1. Zn2C3 [#12]: CAM-B3LYP (remark: doubtful) cell volume V (Z = 2) 118.1 Å³
2. TaNb2SiGe [#26]: DFT (PBEsol) unit cell volume (Z = 4) 318.6 Å³, volume per atom 15.93 Å³